Calculated properties

LaV$_{2}$O$_{6}$(IO$_{3}$) (Pbcm, no. 57), Zr incorporated on the La sublattice | r2SCAN with HSE06 band edges | unpaired electrons (charge +1) 0.00 | unpaired electrons (charge 0) 1